{"formula": "ordered InP0.5As0.5", "sg": "No. 115", "xc": "PBE+D3(BJ)", "volume of the conventional unit cell [Å³]": 108.0, "number of atoms in the cell": 4}
{"formula": "Pt4ZnGa4Si3", "sg": "P-43m", "xc": "DFT (r2SCAN)", "volume of the conventional unit cell (12 atoms) [Å³]": 200.2}
{"formula": "Zr5Mn4Rh", "sg": "No. 123", "xc": "DFT (r2SCAN)", "volume of the conventional unit cell (Z = 1) [Å³]": 186.6}
{"formula": "Ta2Nb2V7Ge", "sg": "No. 164", "xc": "DFT (PBEsol)", "volume of the conventional unit cell [Å³]": 175.7, "number of formula units Z": 1, "volume per atom [Å³]": 14.64}
{"formula": "LaTaSbO", "sg": "P4/nmm", "xc": "SevenNet-l3i5 (machine-learned potential)", "volume of the conventional unit cell [Å³]": 173.9, "number of atoms in the cell": 8, "volume per atom [Å³]": 21.73}
{"formula": "Sr4HfPbO8", "sg": "No. 10", "xc": "MS-B86bl", "volume of the conventional unit cell [Å³]": 220.0, "number of atoms in the cell": 14, "volume per atom [Å³]": 15.72}
{"formula": "TiMnFe4", "sg": "No. 216", "xc": "SevenNet-0 (machine-learned potential)", "volume of the conventional unit cell [Å³]": 298.3, "number of atoms in the cell": 24}
{"formula": "K2MnI4", "sg": "No. 11", "xc": "r2SCAN+U+rVV10", "volume of the conventional unit cell (Z = 2) [Å³]": 574.4}